Simulation summary

At the PET-MAD-S 1.6 (machine-learned potential) level, Ga3AlAsSb3 in Pmm2 shows an enthalpy of formation of -0.30 eV atom⁻¹. At the r2SCAN level, Ga₄Ti₂Y in I4/mmm shows a relative change in magnetic moment per unit volumetric strain, (dM/M)/(dV/V) of 1.22 and a B of 101 GPa. At the r2SCAN level, Pt₆Rh₅Nb in Immm shows an unscreened intraband plasma energy of 4.29 eV, a minimum Drude plasma frequency over polarization directions of 3.97 eV, a plasmonic figure of merit −ε′/ε″ at 633 nm of 0.52, an absorptance averaged over the solar spectrum in the opaque limit of 24 %, a luminous transmittance T_lum for a 10 nm thin film of 11 % and a bandwidth of hyperbolic dispersion of 0.00 eV. At the r2SCAN+rVV10 level, amorphous Hf50La39Al11 oxynitride with 13% N (remark: a learned potential made the glass) shows a constant-volume specific heat (harmonic approximation, 100 K) of 0.137 J/g·K, a constant-volume specific heat (harmonic approximation, 150 K) of 0.197 J/g·K, a constant-volume specific heat (harmonic approximation, 200 K) of 0.243 J/g·K, a constant-volume specific heat (harmonic approximation, 250 K) of 0.276 J/g·K, a constant-volume specific heat (harmonic approximation, 300 K) of 0.299 J/g·K and a constant-volume specific heat (harmonic approximation, 400 K) of 0.329 J/g·K. According to r2SCAN, Ca4Pd2PtAg in R-3m has a 3d-projected local density of states at the Fermi level per eV per calcium atom of 0.17, a 4d-projected local density of states at the Fermi level per eV per palladium atom of 0.064, a 5d-projected local density of states at the Fermi level per eV per platinum atom of 0.082 and a 4d-projected local density of states at the Fermi level per eV per silver atom of 0.020. According to r2SCAN, Tc₂PuGe₂C in P4/mmm has an unscreened intraband plasma energy of 2.79 eV, a minimum Drude plasma frequency over polarization directions of 2.45 eV, a ħω of the lowest plasmon of 16.97 eV, an absorptance averaged over the solar spectrum in the opaque limit of 46 %, a luminous transmittance T_lum for a 10 nm thin film of 22 % and a bandwidth of hyperbolic dispersion of 0.00 eV. At the r2SCAN+rVV10 shifted to the HSE06 gap level, Fr2NiPo2 in Immm shows a calculated excess of the optical onset over the energy gap of 0.49 eV, a direct absorption onset at α = 10 μm⁻¹ of 2.12 eV, an optical absorption coefficient for vertical transitions at a wavelength of 589 nm of 6.2 per μm and a maximum theoretical PV efficiency for a 0.5-micrometer-thick absorber (direct absorption only) of 19.8 %. At the r2SCAN level, VBaKO₄ in Pnma (remark: elastically unstable) shows an elastic constant C44 of -1.4 GPa, an elastic constant C55 of 31.7 GPa and an elastic constant C66 of 25.2 GPa. According to r2SCAN+rVV10, In(101)/MoB₂(011̄2) (rhombohedral MoB₂ structure) has a work of interfacial separation per unit area of 2.43 J/m^2, a metal–substrate work of adhesion Wa (not exceeding 2σ_metal) of 1.03 J/m^2, a contact angle (CA) of 0 ° and an interfacial spacing d of 1.88 Å. According to LDA (VWN), TlCaSeBr in R3m has a harmonic average of the effective mass of holes over crystal directions of 0.497 m₀. At the HSE06 level, the F_O–V_N center in sinoite (disilicon dinitride oxide) (remark: F_O–v_N(0) can rearrange into a lower defect; F_O–v_N can rearrange into a lower defect; the host may rearrange around F_O(0); v_N(0) can rearrange into a lower defect; v_N can rearrange into a lower defect) shows a binding energy Eb (neutral pair from neutral constituents, > 0 is attractive) of 2.72 eV. At the r2SCAN+rVV10 level, GdCsSiS₄ in P2₁2₁2₁ (calculated at 600 K) shows a median group velocity of heat-carrying phonons along the direction of lowest thermal conductivity of 1.3 km s⁻¹ and a median phonon scattering time for heat-carrying modes in the direction of poorest heat conduction of 6.9 ps. At the GAM level, InK₄I₅ in I4/m shows a mean high-frequency relative permittivity of 3.416, a mean long-wavelength refractive index of 1.848 and a birefringence Δn (ne − no) of 0.073. According to r2SCAN+rVV10, I4/mcm KN3(001) on Fd-3m Si(100) has a shortest film–substrate distance of 1.77 Å and an interfacial dipole of -0.305 eV. According to r2SCAN, K₂SbB₃O₈ in P2₁/c has an electron density-of-states effective mass of 0.72 m₀, a conduction band effective density of states Nc at 300 K of 1.5e+19 cm⁻³, an energy offset of the second conduction band from the first of 0.32 eV, a hole effective mass mh* of 31 m₀, a valence band DOS mass of 17 m₀ and a Nv at 300 K of 1.8e+21 cm⁻³. According to r2SCAN+SOC, valence-band holes in Mg₄Se₃S in R3m has a maximum power factor divided by relaxation time at 300 K of 6.7 ×10¹⁰ W/(m K² s), a maximum power factor divided by relaxation time at 600 K of 20 ×10¹⁰ W/(m K² s) and a maximum power factor divided by relaxation time at 900 K of 37 ×10¹⁰ W/(m K² s). At the r2SCAN level, RbSiNH₄F₁₄ in I4̄ shows an enthalpy of formation of -1.88 eV atom⁻¹. According to r2SCAN+rVV10 shifted to the HSE06 gap, Na2HgAuBr6 in P1 has a static refractive index n(0) of 2.14, an electronic contribution to the dielectric constant of 4.57, a n at 589 nm of 2.24, a birefringence in the long-wavelength limit of 0.244, a birefringence value (Δn) at λ = 589 nm of 0.282 and a direct absorption onset at α = 1 μm⁻¹ of 1.30 eV. According to r2SCAN+rVV10, Bi₃SbTe₆ in R3̄m (calculated at 300 K) has a median group velocity of heat-carrying phonons along the direction of lowest thermal conductivity of 0.86 km s⁻¹ and a median phonon scattering time for heat-carrying modes in the direction of poorest heat conduction of 63 ps. At the r2SCAN level, Cu₃ZnP₄O₁₄ in P2₁/c shows an elastic constant C11 of 161 GPa, an elastic constant C12 of 22.8 GPa, an elastic constant C13 of 52.6 GPa, an elastic constant C22 of 59.2 GPa, an elastic constant C23 of 37.1 GPa and an elastic constant C33 of 171 GPa. According to r2SCAN with HSE06 band edges, interstitial H in B-Ta2O5 in C2/c (in the growth that favours it most) has a formation energy (charge +1, Fermi level at VBM) of -2.47 eV and a formation energy (charge -1, Fermi level at VBM) of 6.15 eV. According to r2SCAN, Au₃PdLa₃ in Imm2 has an enthalpy of formation of -0.89 eV atom⁻¹. At the r2SCAN level, Bi_Ba (site 2 of 2) in 9R-barium ruthenate in R3̄m (sublattice concentration 1/6) shows a substitution energy of 5.00 eV. According to vdW-DF2, neutral V_Ga in GaBa₂AsO in P1̄ (30-atom supercell, referenced to the pure elements) (remark: doubtful: it includes the strain energy of another functional's geometry) has an E_f of 1.02 eV.